DFT results

| Compound | Symmetry | Method | Theoretical smallest valence-to-conduction band separation at the same k-point [eV] |
|---|---|---|---|
| sinoite (N2OSi2) | - | GGA-PBE | 4.91 |
| AlO6TaTi | Fdd2, no. 43 | GGA-PBE | 2.93 |